Calculated properties

Compound  Symmetry  Functional  ΔE_g (smallest vertical gap minus band gap, HSE06 with SOC) [eV]  SOC-induced band gap narrowing (HSE06) [eV]
CdCu2GeTe3Se  No. 8  HSE06 with spin-orbit coupling  0.07  0.16
MgCu2SiTe4  No. 121  HSE06 with spin-orbit coupling  0.07  0.22